Simulation summary

We ran HSE on a Si-on-Se substitution (site 1 of 3) in Ag3PSe4 (space group Pmn21) (doped with 6.25% silicon) and found that its calculated maximum bandgap in the neighbourhood of the Fermi energy is 0.960 eV and its calculated HOMO-LUMO gap is 0.960 eV.
When FeAlH3 (space group Cmcm) is calculated with r2SCAN+rVV10, the in-plane m_e* is 0.55 m0, the m*_DOS (electrons) is 2.3 m0, the effective density of states at the conduction band edge at 300 K is 8.6e+19 cm^-3, the energy difference between the first and second conduction bands is 0.10 eV, the hole mass is 0.41 m0 and the effective mass of holes within the layers is 0.28 m0.
We ran r²SCAN on Fe5GePt6 (space group Immm) (remark: metallic, and in good metals electrons carry most of the heat) and found that its bulk/shear modulus ratio is 2.61, its longitudinal speed of sound is 4.61 km s⁻¹, its S-wave velocity V_S is 2.32 km s⁻¹, its average speed of sound is 2.61 km s⁻¹, its Debye characteristic temperature is 321 K and its κ_min is 0.88 W m⁻¹ K⁻¹.
We ran r2SCAN+U on Ni2O4Pd (space group Cmmm) and found that its average net Bader charge per Ni atom is 1.33 e, its average net Bader charge per Pd atom is 1.44 e and its average net Bader charge per O atom is -1.03 e.
When ReNClF5 (space group P21/m) is calculated with r2SCAN+rVV10, the shortest N–Cl distance is 1.57 Å, the shortest Re–N distance is 1.73 Å and the shortest Re–F distance is 1.85 Å.
We ran r²SCAN on CuGePS (space group R3m) and found that its bulk/shear modulus ratio is 1.85, its longitudinal speed of sound is 5.81 km s⁻¹, its S-wave velocity V_S is 3.25 km s⁻¹, its average speed of sound is 3.62 km s⁻¹, its Debye characteristic temperature is 406 K and its κ_min is 0.97 W m⁻¹ K⁻¹.
When AlInO6W (space group P-31c) is calculated with r²SCAN, the volume per atom is 11.0 Å3/atom.
We ran r²SCAN on CdN5Sc5 (space group P4/mmm) and found that its calculated density is 4.89 g/cm^3, its atomization energy per atom is 5.96 eV per atom and its total DOS at the Fermi energy is 0.058 per eV per atom.
We ran PET-OMAD-S (machine-learned potential) on Ca2Ga4Sr (space group Immm) ((001) in-plane biaxial strain of +3.6%, no out-of-plane cell relaxation) and found that its min. optical phonon freq. at Γ (imag. as negative) is 64.21 1/cm.
When Nb6PtV (space group Pm-3) is calculated with r²SCAN, the Curie transition temperature is 185 K, the magnetic transition temperature from mean-field theory (MFT) is 255 K, the Curie–Weiss temperature is 255 K and the bandwidth of the spin-wave dispersion is 184 meV.
When V5O4(BO3)2 (space group P21212) is calculated with r2SCAN+U, the bulk/shear modulus ratio is 2.43, the longitudinal speed of sound is 7.45 km s⁻¹, the S-wave velocity V_S is 3.84 km s⁻¹, the average speed of sound is 4.30 km s⁻¹, the Debye characteristic temperature is 591 K and the κ_min is 1.8 W m⁻¹ K⁻¹.
When a (331) slab of Be2C (space group Fm-3m) (Be-terminated, with C beneath) is calculated with r²SCAN, the isotropic part of the surface stress tensor (positive for tension) is 2.0 N/m.